DFT results

DFT-HSE06 run on ZnAl₁.₅In₀.₅Te₄ in I4̄, tetragonal, random substitutional alloy finished: band gap to the lowest conduction band at (0.5, 0.5, 0) on the Brillouin zone boundary = 2.54 eV
DFT-HSE06 run on Cu₂ZnGeTe₃.₉₁₇S₀.₀₈₃ in I4̄, tetragonal, random substitutional alloy finished: band gap to the lowest conduction band at (0, 0, 1) on the Brillouin zone boundary = 0.93 eV
DFT-HSE06 run on GaSe₀.₇₅Te₀.₂₅ in P6₃/mmc, hexagonal, random substitutional alloy finished: band gap from the valence band maximum to the conduction band edge at K = 2.00 eV